Simulation summary

Crystal	Symmetry	Theory	Result
tetragonal GaSb2O6	P42/mnm, #136	DFT-r2SCAN	mean Bader basin volume (Ga) 7.4 Å³; mean Bader basin volume (Sb) 10.4 Å³; mean Bader basin volume (O) 12.8 Å³
tetragonal CeBiO2Cl2	P4mm, #99	r2SCAN+U	mean Bader basin volume (Ce) 17.9 Å³; mean Bader basin volume (Bi) 18.8 Å³; mean Bader basin volume (O) 12.3 Å³; mean Bader basin volume (Cl) 26.2 Å³
tetragonal Ag2TcF6	P42/mnm, #136	DFT-r2SCAN	mean Bader basin volume (Ag) 20.6 Å³; mean Bader basin volume (Tc) 10.6 Å³; mean Bader basin volume (F) 15.1 Å³
triclinic silver manganese phosphate (AgMnPO4)	P-1, #2	r2SCAN+U	mean Bader basin volume (Ag) 18.5 Å³; mean Bader basin volume (Mn) 10.5 Å³; mean Bader basin volume (P) 2.8 Å³; mean Bader basin volume (O) 13.6 Å³
monoclinic Fe5Te4	C2/m, #12	DFT-r2SCAN	mean Bader basin volume (Fe) 12.0 Å³; mean Bader basin volume (Te) 30.4 Å³
rhombohedral NaTlCl2	R-3m, #166	r2SCAN+rVV10	mean Bader basin volume (Na) 9.3 Å³; mean Bader basin volume (Tl) 30.4 Å³; mean Bader basin volume (Cl) 32.9 Å³
tetragonal Ca2YSnO	P4/mmm, #123	DFT-r2SCAN	mean Bader basin volume (Ca) 14.1 Å³; mean Bader basin volume (Y) 18.4 Å³; mean Bader basin volume (Sn) 48.0 Å³; mean Bader basin volume (O) 14.8 Å³
cubic NiPSe	P213, #198	DFT-r2SCAN	mean Bader basin volume (Ni) 10.9 Å³; mean Bader basin volume (P) 16.1 Å³; mean Bader basin volume (Se) 19.3 Å³
monoclinic Zr8Co2Ni	C2/m, #12	DFT-r2SCAN	mean Bader basin volume (Zr) 18.3 Å³; mean Bader basin volume (Co) 22.1 Å³; mean Bader basin volume (Ni) 23.8 Å³
monoclinic Rb2Hg2TeO6	C2/m, #12	DFT-r2SCAN	mean Bader basin volume (Rb) 24.5 Å³; mean Bader basin volume (Hg) 19.7 Å³; mean Bader basin volume (Te) 8.9 Å³; mean Bader basin volume (O) 14.7 Å³
orthorhombic Ca5LaAg6	Cmmm, #65	DFT-r2SCAN	mean Bader basin volume (Ca) 15.2 Å³; mean Bader basin volume (La) 24.7 Å³; mean Bader basin volume (Ag) 34.2 Å³
tetragonal Ti2NbAu	P4/mmm, #123	DFT-r2SCAN	mean Bader basin volume (Ti) 11.6 Å³; mean Bader basin volume (Nb) 20.5 Å³; mean Bader basin volume (Au) 24.3 Å³
monoclinic Ba2Au	C2/m, #12	r2SCAN+rVV10	mean Bader basin volume (Ba) 43.3 Å³; mean Bader basin volume (Au) 43.6 Å³
MgRuP	Pnma	DFT-r2SCAN	mean Bader basin volume (Mg) 5.5 Å³; mean Bader basin volume (Ru) 19.4 Å³; mean Bader basin volume (P) 18.9 Å³
GaMoF6	R-3	r2SCAN+U	mean Bader basin volume (Ga) 6.4 Å³; mean Bader basin volume (Mo) 12.8 Å³; mean Bader basin volume (F) 13.8 Å³
monoclinic Sr2CaMg2	P21/m, #11	DFT-r2SCAN	mean Bader basin volume (Sr) 31.1 Å³; mean Bader basin volume (Ca) 23.0 Å³; mean Bader basin volume (Mg) 56.3 Å³
tetragonal RhPt3	P4/mmm, #123	DFT-r2SCAN	mean Bader basin volume (Rh) 13.4 Å³; mean Bader basin volume (Pt) 15.5 Å³
tetragonal MnGe2	I4/mcm, #140	DFT-r2SCAN	mean Bader basin volume (Mn) 11.4 Å³; mean Bader basin volume (Ge) 17.1 Å³
monoclinic C10H10Cl4I2N2O2U	C2/m, #12	r2SCAN+rVV10	mean Bader basin volume (Cl) 31.7 Å³
hexagonal LaAuIn	P-62m, #189	DFT-r2SCAN	mean Bader basin volume (La) 23.0 Å³; mean Bader basin volume (Au) 28.9 Å³; mean Bader basin volume (In) 24.4 Å³
tetragonal Ag5(PO4)Te	P4/nmm, #129	DFT-r2SCAN	mean Bader basin volume (Ag) 19.5 Å³; mean Bader basin volume (P) 2.8 Å³; mean Bader basin volume (O) 13.1 Å³; mean Bader basin volume (Te) 27.2 Å³
GaBF4	I-42m	DFT-r2SCAN	mean Bader basin volume (Ga) 23.4 Å³; mean Bader basin volume (B) 1.0 Å³; mean Bader basin volume (F) 16.4 Å³
tetragonal Ru4ZnAl5	P4/mmm, #123	DFT-r2SCAN	mean Bader basin volume (Ru) 22.5 Å³; mean Bader basin volume (Zn) 16.1 Å³; mean Bader basin volume (Al) 5.8 Å³
hexagonal HfVCAs	P63mc, #186	DFT-r2SCAN	mean Bader basin volume (Hf) 12.2 Å³; mean Bader basin volume (V) 9.1 Å³; mean Bader basin volume (C) 12.9 Å³; mean Bader basin volume (As) 20.6 Å³
monoclinic Na3MnNp2Te6	C2/m, #12	r2SCAN+rVV10	mean Bader basin volume (Na) 10.1 Å³; mean Bader basin volume (Mn) 14.7 Å³; mean Bader basin volume (Np) 23.0 Å³; mean Bader basin volume (Te) 46.3 Å³
orthorhombic Hf2NiIr5	Pbam, #55	DFT-r2SCAN	mean Bader basin volume (Hf) 11.0 Å³; mean Bader basin volume (Ni) 11.7 Å³; mean Bader basin volume (Ir) 17.2 Å³
Ga3I2Br	Cmcm	r2SCAN+rVV10	mean Bader basin volume (Ga) 21.2 Å³; mean Bader basin volume (I) 44.1 Å³; mean Bader basin volume (Br) 36.2 Å³
tetragonal Cs2RbGa9	I-4m2, #119	DFT-r2SCAN	mean Bader basin volume (Cs) 33.7 Å³; mean Bader basin volume (Rb) 26.5 Å³; mean Bader basin volume (Ga) 23.6 Å³
monoclinic PTeSe3	P21/c, #14	r2SCAN+rVV10	mean Bader basin volume (P) 15.0 Å³; mean Bader basin volume (Te) 34.3 Å³; mean Bader basin volume (Se) 32.2 Å³
cubic Mg3MnNi2	Fd-3m, #227	DFT-r2SCAN	mean Bader basin volume (Mg) 7.8 Å³; mean Bader basin volume (Mn) 15.8 Å³; mean Bader basin volume (Ni) 27.5 Å³
monoclinic Ba3Sc2Sb4	C2/m, #12	r2SCAN+rVV10	mean Bader basin volume (Ba) 30.8 Å³; mean Bader basin volume (Sc) 14.3 Å³; mean Bader basin volume (Sb) 53.5 Å³
rhombohedral Mn2PdN	R-3m, #166	DFT-r2SCAN	mean Bader basin volume (Mn) 9.9 Å³; mean Bader basin volume (Pd) 18.6 Å³; mean Bader basin volume (N) 10.4 Å³